DFT results

1. Ag2CuSnS4 (space group I-4): r2SCAN unscreened plasma energy of free electrons 2.47 eV, lowest plasmon 1.29 eV, width of clear window above plasmon 0.00 eV, sunlight absorbed by an opaque piece 73 %, daylight through a 10 nm film 70 %, width of hyperbolic range 0.00 eV
2. Pd2PtSb (space group F-43m): r2SCAN unscreened plasma energy of free electrons 7.15 eV, lowest plasmon 17.22 eV, plasmonic quality −ε1/ε2 at 633 nm 0.73, sunlight absorbed by an opaque piece 34 %, daylight through a 10 nm film 45 %, mean interband ε2 from 800 to 2500 nm 15
3. Y2Ir2Si (space group C2/c): r2SCAN unscreened plasma energy of free electrons 2.83 eV, least unscreened plasma energy over polarisations 2.22 eV, lowest plasmon 15.43 eV, sunlight absorbed by an opaque piece 48 %, daylight through a 10 nm film 35 %, width of hyperbolic range 0.00 eV
4. LiRu2B2 (space group P4/mbm): r2SCAN unscreened plasma energy of free electrons 3.67 eV, least unscreened plasma energy over polarisations 3.56 eV, sunlight absorbed by an opaque piece 48 %, daylight through a 10 nm film 23 %, width of hyperbolic range 0.00 eV, mean interband ε2 from 800 to 2500 nm 22
5. La2Cu3Zn4Ga (space group P-4m2): r2SCAN unscreened plasma energy of free electrons 3.71 eV, least unscreened plasma energy over polarisations 2.52 eV, lowest plasmon 12.62 eV, plasmonic quality −ε1/ε2 at 633 nm 0.70, sunlight absorbed by an opaque piece 32 %, daylight through a 10 nm film 30 %
6. PtGa2Al6 (space group Immm): r2SCAN unscreened plasma energy of free electrons 4.79 eV, least unscreened plasma energy over polarisations 4.15 eV, lowest plasmon 15.58 eV, sunlight absorbed by an opaque piece 42 %, daylight through a 10 nm film 12 %, width of hyperbolic range 0.00 eV
7. Pd2Pt3Cu2 (space group C2/m): r2SCAN unscreened plasma energy of free electrons 4.59 eV, least unscreened plasma energy over polarisations 3.41 eV, lowest plasmon 23.70 eV, plasmonic quality −ε1/ε2 at 633 nm 0.66, sunlight absorbed by an opaque piece 28 %, daylight through a 10 nm film 21 %
8. RhHfTe4 (space group P2/m): r2SCAN+rVV10 unscreened plasma energy of free electrons 2.72 eV, least unscreened plasma energy over polarisations 1.06 eV, lowest plasmon 18.00 eV, sunlight absorbed by an opaque piece 58 %, daylight through a 10 nm film 31 %, width of hyperbolic range 0.22 eV